## Tl2CuBr4 (P4/mmm)
r2SCAN+U+rVV10 results
magnetic moment per atom: 0.00 μB/atom

## Y2ZnSn (P21/m, #11)
r²SCAN results
magnetic moment per atom: 0.15 μB/atom

## C15 NbCr2
r2SCAN+rVV10 results
magnetic moment per atom: 0.00 μB/atom

## Na2MnGeF6 (R3, #146)
r2SCAN+U results
magnetic moment per atom: 0.50 μB/atom

## NaNiCo3O8 (C2/m)
r2SCAN+U results
magnetic moment per atom: 0.00 μB/atom

## SrY3Mg4 (P4/mmm, #123)
r²SCAN results
magnetic moment per atom: 0.04 μB/atom

## Cs2Cu3ZrF12 (R-3m)
r²SCAN results
magnetic moment per atom: 0.06 μB/atom

## NbMnNiIr (Pmmm)
r²SCAN results
magnetic moment per atom: 0.70 μB/atom